## Mg-Ti-Cu-Zn compound MgTiCuZn [F-43m], +1% biaxial strain in the (110) plane
AM05 results
volume: 15 A^3/atom

## AgVO2(IO3)2 [Pccn]
B3LYP results
remark: it relaxed far from the starting structure
volume: 16 A^3/atom